Computed values

Formula, Symmetry, Functional, Result
BaSr2ZrO5, Immm, HSE06, calculated least direct gap 4.60 eV; calculated band gap with spin-orbit coupling 4.58 eV
Mg2Rh4InGe, P4/mmm, r2SCAN, mean Bader basin volume (Mg) 5.0 Å³; mean Bader basin volume (Rh) 19.5 Å³; mean Bader basin volume (In) 15.6 Å³; mean Bader basin volume (Ge) 13.8 Å³
SrLa2Rh, P6_3/mmc, r2SCAN, states at the Fermi level per eV per atom of its element (Sr 4d) 0.78; states at the Fermi level per eV per atom of its element (La 5d) 0.72; states at the Fermi level per eV per atom of its element (La 4f) 0.064; states at the Fermi level per eV per atom of its element (Rh 4d) 0.10
Mg3ZnS4, Pm-3m, r2SCAN, density 3.20 g/cm³; energy above competing phases 86 meV/atom; cohesive energy 3.72 eV/atom